Simulation summary

rev-vdW-DF2 predicts that PtSnSe3 (C2/m) (+5.4% shear strain between [100] and [010]) has a harmonic average of the effective mass of holes over crystal directions of 1.315 m0, an energy difference ΔE with respect to the unstrained lattice of 1.610 meV per atom and a shearing stress of 0.352 GPa. r²SCAN+D3(BJ)-ATM gives MgZn4Se4Te (Cm) (remark: doubtful) a harmonic average of the effective mass of holes over crystal directions of 0.345 m0.